We ran DFT-r2SCAN on YGaN2 [Pmc2_1] and found that its cell volume V (Z = 2) is 115.4 Å³.
When Cs2PbI4 [C2/m] is calculated with DFT-PBEsol, the cell volume V (Z = 2) is 646.0 Å³.
We ran DFT-PBEsol on PdCo4 [I4/mmm] and found that its cell volume V is 113.0 Å³ and its number of atoms in the cell is 10.
We ran DFT-PBEsol on GaInP2 [P3m1] and found that its cell volume V is 181.6 Å³ and its number of formula units Z is 2.